With DFT (LDA), we obtain for Co2Pd [P-3m1] a unit-cell volume (Z = 1) of 35.08 Å³ and a volume per atom of 11.69 Å³.
With DFT-PBE, we obtain for RbAlO2 [Fd-3m] a unit-cell volume of 534.3 Å³ and a number of atoms in the cell of 32.
Calculations on Mo6CoRh [Pm-3] with DFT-r2SCAN yield a unit-cell volume of 119.3 Å³ and a number of atoms in the cell of 8.
With DFT-HSE06, we obtain for YScTiO5 [Pnma] a unit-cell volume (Z = 4) of 397.8 Å³.